DFT results

| compound | space group | functional | result |
|---|---|---|---|
| CaAg3Al2 | Cmmm, orthorhombic | r²SCAN | mean Bader charge on calcium atoms 1.43 e; mean Bader charge on silver atoms -0.93 e; mean Bader charge on aluminum atoms 0.68 e |
| BaAg4Zn4 | I4/m | r²SCAN | mean Bader charge on barium atoms 1.32 e; mean Bader charge on silver atoms -0.37 e; mean Bader charge on zinc atoms 0.04 e |
| Ag2AuZn3 | Fmmm, orthorhombic | r²SCAN | mean Bader charge on silver atoms -0.06 e; mean Bader charge on gold atoms -0.64 e; mean Bader charge on zinc atoms 0.25 e |
| YBO3 | Ama2 | r²SCAN | mean Bader charge on yttrium atoms 2.32 e; mean Bader charge on boron atoms 2.41 e; mean Bader charge on oxygen atoms -1.57 e |
| In4SbSe3 | I4/mmm | r2SCAN+rVV10 | mean Bader charge on indium atoms 0.81 e; mean Bader charge on antimony atoms -0.47 e; mean Bader charge on selenium atoms -0.92 e |
| TlPtF6 | R-3, rhombohedral | r²SCAN | mean Bader charge on thallium atoms 1.47 e; mean Bader charge on platinum atoms 2.03 e; mean Bader charge on fluorine atoms -0.58 e |
| LaYRu2Zn | Imm2 | r²SCAN | mean Bader charge on lanthanum atoms 1.20 e; mean Bader charge on yttrium atoms 1.57 e; mean Bader charge on ruthenium atoms -1.27 e; mean Bader charge on zinc atoms -0.22 e |
| Cs2K2HgBi2 | R-3m, rhombohedral | r2SCAN+rVV10 | mean Bader charge on cesium atoms 0.69 e; mean Bader charge on potassium atoms 0.75 e; mean Bader charge on mercury atoms -0.47 e; mean Bader charge on bismuth atoms -1.20 e |
| Mn2VAl | Fm-3m, cubic | r²SCAN | mean Bader charge on manganese atoms -0.48 e; mean Bader charge on vanadium atoms 0.55 e; mean Bader charge on aluminum atoms 0.42 e |
| LaPt2Ga | Pnma, orthorhombic | r²SCAN | mean Bader charge on lanthanum atoms 1.62 e; mean Bader charge on platinum atoms -1.05 e; mean Bader charge on gallium atoms 0.48 e |
| Y6PtP2Se3 | C2/m, monoclinic | r²SCAN | mean Bader charge on yttrium atoms 1.79 e; mean Bader charge on platinum atoms -2.23 e; mean Bader charge on phosphorus atoms -2.01 e; mean Bader charge on selenium atoms -1.50 e |
| ScMg2Ga6 | P6/mmm, hexagonal | r²SCAN | mean Bader charge on scandium atoms 1.34 e; mean Bader charge on magnesium atoms 1.57 e; mean Bader charge on gallium atoms -0.75 e |
| FrGdZnSe3 | Cmcm, orthorhombic | r2SCAN+rVV10 | mean Bader charge on francium atoms 0.82 e; mean Bader charge on gadolinium atoms 1.86 e; mean Bader charge on zinc atoms 0.73 e; mean Bader charge on selenium atoms -1.14 e |
| CoNi4Ga5 | P4/mmm, tetragonal | r²SCAN | mean Bader charge on cobalt atoms -0.32 e; mean Bader charge on nickel atoms -0.34 e; mean Bader charge on gallium atoms 0.34 e |
| V3CoNi12 | P4/mmm, tetragonal | r²SCAN | mean Bader charge on vanadium atoms 1.16 e; mean Bader charge on cobalt atoms 0.26 e; mean Bader charge on nickel atoms -0.31 e |
| Ca8Bi5At | I-4, tetragonal | r2SCAN+rVV10 | mean Bader charge on calcium atoms 1.38 e; mean Bader charge on bismuth atoms -2.01 e; mean Bader charge on astatine atoms -0.94 e |
| Ti6Pd5Au | Immm | r²SCAN | mean Bader charge on titanium atoms 1.26 e; mean Bader charge on palladium atoms -1.21 e; mean Bader charge on gold atoms -1.47 e |
| GdMn4Al8 | I4/mmm, tetragonal | r²SCAN | mean Bader charge on gadolinium atoms 1.37 e; mean Bader charge on manganese atoms -0.92 e; mean Bader charge on aluminum atoms 0.29 e |
| double perovskite LiLa2OsO6 | - | r²SCAN | mean Bader charge on lithium atoms 0.91 e; mean Bader charge on lanthanum atoms 2.17 e; mean Bader charge on osmium atoms 2.25 e; mean Bader charge on oxygen atoms -1.25 e |
| TaCrP | P-62m | r²SCAN | mean Bader charge on tantalum atoms 1.18 e; mean Bader charge on chromium atoms 0.50 e; mean Bader charge on phosphorus atoms -1.68 e |
| CdSeO4 | Pmn21 | r²SCAN | mean Bader charge on cadmium atoms 1.46 e; mean Bader charge on selenium atoms 2.97 e; mean Bader charge on oxygen atoms -1.11 e |
| CaIrZnSn | C2/m, monoclinic | r²SCAN | mean Bader charge on calcium atoms 1.40 e; mean Bader charge on iridium atoms -1.60 e; mean Bader charge on zinc atoms 0.04 e; mean Bader charge on tin atoms 0.15 e |
| TlCuSb2S4 | Cmcm, orthorhombic | r²SCAN | mean Bader charge on thallium atoms 0.65 e; mean Bader charge on copper atoms 0.51 e; mean Bader charge on antimony atoms 1.27 e; mean Bader charge on sulfur atoms -0.93 e |
| MgAlGe | Pnma, orthorhombic | r²SCAN | mean Bader charge on magnesium atoms 1.56 e; mean Bader charge on aluminum atoms 1.06 e; mean Bader charge on germanium atoms -2.63 e |